First-principles data

cubic BN in F-43m, interstitial Zn diffusion, zinc-blende, charge state 0 by HSE (remark: At the highest saddle the closed shell isn't the lowest electronic state) => migration barrier (in all three dimensions) 4.50 eV
SiC in F-43m, Mo migration by the interstitial mechanism, 3C, charge +1, unpaired electrons: 1 by r²SCAN => migration barrier (in all three dimensions) 1.72 eV
GaAs, interstitial Co diffusion, charge state +1, unpaired electrons: 2 by r²SCAN (remark: The search reached its limit of time before it had tried every likely hop, so a lower path is likelier than usual) => migration barrier (in all three dimensions) 0.54 eV
ZnSe, interstitial Ta diffusion, charge state +2, unpaired electrons: 3 by RPA+ on HSE06's orbitals (remark: If the spin changes on the way, to 1 unpaired electrons, the barrier in r2SCAN could be as low as 1.30 eV; this method missed its lab check) => migration barrier (in all three dimensions) 1.81 eV